DFT results

Ti2NbN3 in Pmmn was studied in PBEsol, where its cell volume V (Z = 2) equals 116.6 Å³ and its volume per atom equals 9.719 Å³.

Al2Si2O5(OH)4 in Cc was studied in r²SCAN+rVV10, where its volume of the unit cell (68 atoms) equals 645.3 Å³.

Within r2SCAN, CaMg₃₀O₃₂Zn in P4/mmm is found to have a unit cell volume (64 atoms) of 605.4 Å³ and a volume per atom of 9.460 Å³.

Within r²SCAN+rVV10, CsGeRbS₂Te in C2/m is found to have a unit cell volume (24 atoms) of 870.7 Å³.

Al₅Rh₆Ti in Cmmm was studied in PBEsol, where its cell volume V equals 323.8 Å³ and its number of atoms in the cell equals 24.

shandite Ni₃S₂Sn₂ was studied in r2SCAN, where its unit cell volume (hexagonal axes, 21 atoms) equals 343.6 Å³ and its volume per atom equals 16.36 Å³.

As₃In₄P in P4̄3m was studied in PET-MAD-S 1.6 (machine-learned potential), where its unit-cell volume equals 221.8 Å³ and its number of formula units Z equals 1.

Ag4HgGe2S7 in Cc was studied in HSE06, where its volume of the conventional unit cell (Z = 4) equals 1291 Å³.

SrHfPd2Al in I-4m2 was studied in MS1, where its unit cell volume (10 atoms) equals 217.2 Å³ and its volume per atom equals 21.72 Å³.

Hf₄N₃ in I4/mmm was studied in PBEsol, where its volume of the unit cell (14 atoms) equals 181.1 Å³.

Within r2SCAN, CeGd2O4Cl in I-4m2 is found to have a cell volume V of 301.6 Å³, a number of atoms in the cell of 16 and a volume per atom of 18.85 Å³.

Within PBEsol, CoP in P6₃/mmc is found to have a cell volume (4 atoms) of 46.51 Å³ and a volume per atom of 11.63 Å³.

Within HSE06, RbSe₂Yb in P6₃/mmc is found to have a cell volume (Z = 2) of 236.4 Å³.

Al₂PtRu in P4/mmm was studied in MACE-MPA-0 (machine-learned potential), where its cell volume equals 55.55 Å³ and its number of atoms in the cell equals 4.

Cs2GeCl5Br in I4mm was studied in PBEsol, where its unit cell volume (Z = 2) equals 539.6 Å³.

Cu₂InSiSr₂ in P4mm was studied in PBEsol, where its unit cell volume (6 atoms) equals 139.4 Å³.

Within r²SCAN+rVV10, GaNi₂V in Fm3̄m is found to have a unit cell volume (16 atoms) of 187.5 Å³.

Lu₂O₇Zr₂ in C2/m was studied in PBEsol, where its cell volume equals 342.9 Å³, its number of atoms in the cell equals 22 and its volume per atom equals 15.59 Å³.

Within r2SCAN, CuLuS₂ in Cm is found to have a unit cell volume (Z = 10) of 786.4 Å³.

Within r2SCAN, CuTe in Cmcm is found to have a cell volume (8 atoms) of 197.6 Å³ and a volume per atom of 24.70 Å³.

AgBa₅O₁₂V₃ in P6₃/m was studied in r²SCAN+U, where its conventional cell volume (42 atoms) equals 767.3 Å³ and its volume per atom equals 18.27 Å³.

Within SCAN+rVV10, CaMoO₄ in P4/nbm is found to have a unit-cell volume of 151.7 Å³ and a number of atoms in the cell of 12.

CsRbS₂ in Imm2 was studied in r2SCAN, where its volume of the conventional unit cell equals 324.5 Å³, its number of formula units Z equals 2 and its volume per atom equals 40.56 Å³.

Within r2SCAN, MnNi₄ in I4/m is found to have a cell volume of 111.2 Å³ and a number of formula units Z of 2.

Within r2SCAN, Al₂BaIr in Cmcm is found to have a unit cell volume of 383.8 Å³ and a number of formula units Z of 4.

WS3 in Pmma was studied in r2SCAN, where its volume of the unit cell (Z = 2) equals 239.1 Å³.

Ca2HfSe4 in I4/mmm was studied in r2SCAN, where its cell volume (Z = 2) equals 390.6 Å³ and its volume per atom equals 27.90 Å³.

Within HSE03, Sc4Ag2ZnAl in R-3m is found to have a cell volume V (hexagonal axes) of 477.6 Å³, a number of atoms in the cell of 24 and a volume per atom of 19.90 Å³.

Within r²SCAN+rVV10, rock-salt CsF is found to have a unit-cell volume (8 atoms) of 210.6 Å³.

As₂Ba₂Fe in Ibam was studied in PBE, where its unit cell volume equals 601.0 Å³ and its number of formula units Z equals 4.

Within PET-MAD-S 1.6 (machine-learned potential), As₆Ga₅In in Cm is found to have a cell volume V (24 atoms) of 570.3 Å³.

TeTi in Pnma was studied in PET-MAD-S 1.6 (machine-learned potential), where its volume of the conventional unit cell equals 172.2 Å³ and its number of atoms in the cell equals 8.